| compound | symmetry | method | calculated minimum direct band gap [eV] |
|---|---|---|---|
| Li4CuNi3(PO4)4 | Pm | r2SCAN+U | 0.91 |